First-principles data

Within r2SCAN meta-GGA, Au8Zn2Sn (space group C2/m, No. 12) is found to have an electric field gradient Vzz at Zn of -4.38 ×10²¹ V/m², a η of the EFG at Zn of 0.67, a Zn quadrupolar coupling magnitude of 12.9 MHz, a highest pure quadrupole resonance frequency of zinc of 3.61 MHz, an electric field gradient Vzz at Sn of 18.1 ×10²¹ V/m² and a η of the EFG at Sn of 0.56.